* BiNiPd6 in #123: PBEsol+SOC total magnetic moment per atom 0.1 μB/atom
* Al2GaLa5 in #140: r²SCAN ΔE_f -0.4 eV atom⁻¹
* HfC/CdTe(001) stack: r²SCAN γ_int 1.37 J/m²
* RuCoMg2La6 in #225: r²SCAN average volume per atom 32 Å^3/atom
* Zn2Pt4HfMg in #123: r²SCAN calculated E_gap 0.0 eV
* Al9Pd3Mg in #12: r²SCAN d_NN(Pd–Al) 2.58 Å, d_NN(Mg–Al) 3.09 Å
* InPdKCl6 in #149: r2SCAN+rVV10 shifted to the HSE06 gap zero-frequency electronic refractive index 1.80, high-frequency dielectric constant 3.24, n(589 nm) 1.85, long-wavelength refractive-index anisotropy 0.044, Δn at 589 nm 0.059, reciprocal dispersive power 17
* Hg5Te4Se in #160: r2SCAN+rVV10 Se-site V_zz -5.95 ×10²¹ V/m², Se quadrupolar asymmetry parameter η_Q 0.00
* BaScCoO6 in P312: GGA-PBEsol total magnetic moment per atom 0.4 μB/atom
* MgZnSe2 in Pmn21, holes: r2SCAN+SOC Seebeck coefficient (1e+18 cm⁻³ doping, 900 K) 708 μV/K, Seebeck coefficient (1e+19 cm⁻³ doping, 900 K) 510 μV/K, Seebeck coefficient (1e+20 cm⁻³ doping, 900 K) 316 μV/K, Seebeck coefficient (1e+21 cm⁻³ doping, 900 K) 144 μV/K
* RhCo3Te8 in #12: r2SCAN+rVV10 average interband ε₂ between 800 and 2500 nm 24
* spinel Sc2CdSe4, Cd antisite on the Sc site: HSE (-1/0) defect level above the top of the valence band 0.04 eV, (-1/0) defect level below the bottom of the conduction band 1.31 eV
* IrRuSr2Si2 in #115: r²SCAN incompressibility 39 GPa
* TaNiS5 in Cmcm: r2SCAN+rVV10 ρλ along the worst axis 274 ×10⁻¹⁶ Ω m²
* RhPt3Sn4 in P2/m: r²SCAN bare Drude plasma energy 6.86 eV, minimum unscreened plasma energy over polarizations 5.42 eV, lowest plasmon excitation energy 15.11 eV, plasmonic quality factor −ε_1/ε_2 at 633 nm 0.74, solar absorptivity of the opaque material 35 %
* Al8YBa3 in #160: r²SCAN bare Drude plasma energy 3.99 eV, minimum unscreened plasma energy over polarizations 3.68 eV, lowest plasmon excitation energy 11.66 eV, plasmonic quality factor −ε_1/ε_2 at 633 nm 0.28, solar absorptivity of the opaque material 37 %, daylight transmittance of a 10 nm film 22 %
* Zn8Mg23CaS32 in #111: r2SCANh volumetric mass density 2.52 g/cc, ΔE vs. competing phases 49 meV/atom
* P-4m2 AlInAs2(112) [zincblende (110)] on C2/c Al2Ge2O7(110): r2SCAN+rVV10 with HSE06 band edges ΔE_v (AlInAs2 relative to Al2Ge2O7) 3.42 eV, ΔE_c (AlInAs2 relative to Al2Ge2O7) -0.836 eV
* Hf2SnS6 in P-31m: PET-OMat-S+D3(BJ) (machine-learned potential) shear modulus (VRH average) 25.28 GPa, E_Hill 63.02 GPa, elastic stiffness c11 125.3 GPa, elastic stiffness c12 37.63 GPa, elastic stiffness c13 13.12 GPa, elastic stiffness c33 46.74 GPa
* monoclinic VLaO4, vanadium interstitial: r2SCAN with HSE06 band edges (+1/+2) defect level above the top of the valence band 3.51 eV, (+1/+2) defect level below the bottom of the conduction band 1.64 eV, (0/+1) defect level above the top of the valence band 3.97 eV, (0/+1) defect level below the bottom of the conduction band 1.18 eV, (-1/0) defect level above the top of the valence band 4.33 eV
* Cu6GaO8 in Fm-3m: r²SCAN g(E_F) 0.045 per eV per atom
* NbO5As in #85, As-site Mo: r2SCAN with HSE06 band edges (remark: further charges may be stable) number of unpaired electrons (q = +1) 0.00, number of unpaired electrons (q = 0) 1
* Zn3Au4Ag in #123: r²SCAN ΔE_f -0.2 eV atom⁻¹
* Al2MgO4 glass: r2SCAN+rVV10 (remark: a learned potential made the glass) average Z*(Al) 2.65 e, average Z*(Mg) 1.99 e, average Z*(O) -1.82 e